[rev-vdW-DF2] monoclinic SnMoS2Se2 (space group Pm, monoclinic): cell volume V = 138.8 Å³, number of formula units Z = 1
[PBE+D3(BJ)] trigonal SnVS4 (space group P3m1, trigonal): cell volume V (6 atoms) = 119.1 Å³
[PBEsol] In2O3 (space group C2/m): cell volume V = 368.5 Å³, number of formula units Z = 6, volume per atom = 12.28 Å³
[PET-MAD-S 1.6 (machine-learned potential)] cubic PtAgSb (space group F-43m, cubic): cell volume V = 251.7 Å³, number of atoms in the cell = 12
[r2SCAN] LiBa3GaP2H2S (space group Pmm2): cell volume V = 219.6 Å³, number of atoms in the cell = 10
[MACE-MPA-0+D3(BJ) (machine-learned potential)] Ba2BiNbO6 (space group I4/m): cell volume V = 322.4 Å³, number of formula units Z = 2, volume per atom = 16.12 Å³
[PET-MAD-S 1.6 (machine-learned potential)] GaSb: cell volume V = 231.3 Å³, number of atoms in the cell = 8
[PBE] Mn3FeB4 (space group Pm): cell volume V = 66.08 Å³, number of formula units Z = 1
[r²SCAN+rVV10] La5SnSe4 (space group I4/m): cell volume V = 592.8 Å³, number of formula units Z = 2
[r²SCANh] Zn16SnSi15N32 (space group P1): cell volume V = 665.6 Å³, number of atoms in the cell = 64
[PBEsol] ZnSnO3 (space group Pnma): cell volume V = 221.5 Å³, number of atoms in the cell = 20
[r²SCAN+rVV10] orthorhombic RuAg3Br8 (space group C222, orthorhombic): cell volume V (24 atoms) = 651.8 Å³
[PBE] trigonal ZnSiP2 (space group P3m1, trigonal): cell volume V (4 atoms) = 78.25 Å³, volume per atom = 19.56 Å³
[r2SCAN] AgAu4I5 (space group C2): cell volume V = 1437 Å³, number of atoms in the cell = 40
[r²SCAN+rVV10] orthorhombic HfPdTe2 (space group Pmna, orthorhombic): cell volume V (Z = 4) = 420.6 Å³
[PBEsol] monoclinic Cd3Mg3SSe5 (space group Cm, monoclinic): cell volume V (24 atoms) = 637.4 Å³
[r2SCAN] Zr2CoBi (space group P21/m): cell volume V (8 atoms) = 167.7 Å³
[r2SCAN] LiHfIrGe (space group F-43m): cell volume V (Z = 4) = 239.5 Å³
[PBEsol] cubic Bi2Zn3 (space group Pn-3m, cubic): cell volume V (10 atoms) = 269.1 Å³
[PBE] cubic Li4Tl3NaS4 (space group P-43m, cubic): cell volume V = 302.0 Å³, number of formula units Z = 1
[PBE+U] monoclinic V4Bi5LiO18 (space group Cm, monoclinic): cell volume V = 731.4 Å³, number of formula units Z = 2, volume per atom = 13.06 Å³
[LDA] hexagonal LaN (space group P63/mmc, hexagonal): cell volume V = 83.37 Å³, number of atoms in the cell = 4
[r2SCAN] trigonal Cs3NdP2O8 (space group P-3m1, trigonal): cell volume V = 259.0 Å³, number of formula units Z = 1
[r2SCAN] Mo3Ru4Zn (space group R-3m): cell volume V (hexagonal axes) = 344.6 Å³, number of formula units Z = 3
[PBEsol] Lu3Si (space group Pm-3m): cell volume V = 87.92 Å³, number of atoms in the cell = 4
[r2SCAN] monoclinic CoVMn2Mo2 (space group C2/m, monoclinic): cell volume V (Z = 2) = 149.5 Å³, volume per atom = 12.46 Å³
[SCAN] InSb: cell volume V = 278.1 Å³, number of formula units Z = 4
[r2SCAN] tetragonal W2Ta (space group I4/mmm, tetragonal): cell volume V (Z = 2) = 98.88 Å³, volume per atom = 16.48 Å³
[PBEsol] monoclinic Sc2SrBaTe6 (space group Cm, monoclinic): cell volume V = 712.7 Å³, number of formula units Z = 2, volume per atom = 35.63 Å³
[PBEsol] orthorhombic Hf2CuBiN4 (space group Cmcm, orthorhombic): cell volume V (32 atoms) = 404.6 Å³
[vdW-DF2] orthorhombic CoNbTi2Si4 (space group Pmmm, orthorhombic) (remark: doubtful: it relaxed to a cell whose proportions differ from the given one's by over 8%): cell volume V (Z = 1) = 121.7 Å³, volume per atom = 15.22 Å³
[PET-OMAD-S (machine-learned potential)] tetragonal NiTiZr2 (space group P4/mmm, tetragonal): cell volume V = 70.42 Å³, number of atoms in the cell = 4